Computed values

ordered In0.375Ga0.5Al0.125As (Pm), +2% (010) biaxial strain | OFR2 | volume: 25.2 Å³ per atom
ClRhS (F-43m) | DFT-r2SCAN | volume: 21.1 Å³ per atom